r2SCAN with HSE06 band edges gives a Co-on-Ca substitution in SrCaNF (R3m, rhombohedral) a transition level below conduction band (+3/+2) of 2.44 eV, a transition level above valence band (+2/+1) of 0.71 eV, a transition level below conduction band (+2/+1) of 2.14 eV, a transition level above valence band (+1/0) of 1.68 eV and a transition level below conduction band (+1/0) of 1.17 eV.